[r²SCAN] cubic CrMg6S8 in Fm-3m, at 300 K: 50% thermal conductivity accumulation frequency = 72 cm⁻¹, 90% thermal conductivity accumulation frequency = 237 cm⁻¹
[r²SCAN] tetragonal GaZn2AgSe4 in I-42m, at 300 K: 50% thermal conductivity accumulation frequency = 28 cm⁻¹, 90% thermal conductivity accumulation frequency = 92 cm⁻¹
[r²SCAN] tetragonal V4CaNa2O12 in P4/nbm, at 300 K: 50% thermal conductivity accumulation frequency = 58 cm⁻¹, 90% thermal conductivity accumulation frequency = 243 cm⁻¹
[r²SCAN] rhombohedral Al6C3N2 in R-3m, at 600 K: 50% thermal conductivity accumulation frequency = 173 cm⁻¹, 90% thermal conductivity accumulation frequency = 380 cm⁻¹
[r²SCAN+rVV10] orthorhombic CdMg2TeSe2 in Cmc2_1, at 300 K: 50% thermal conductivity accumulation frequency = 28 cm⁻¹, 90% thermal conductivity accumulation frequency = 91 cm⁻¹
[r²SCAN+rVV10] trigonal Cd2SrAs2 in P-3m1, at 300 K: 50% thermal conductivity accumulation frequency = 40 cm⁻¹, 90% thermal conductivity accumulation frequency = 77 cm⁻¹
[r²SCAN] In4Sn3O12 in P1, at 300 K: 50% thermal conductivity accumulation frequency = 49 cm⁻¹, 90% thermal conductivity accumulation frequency = 155 cm⁻¹
[r²SCAN] tetragonal YLF in I4_1/a, at 600 K: 50% thermal conductivity accumulation frequency = 59 cm⁻¹, 90% thermal conductivity accumulation frequency = 200 cm⁻¹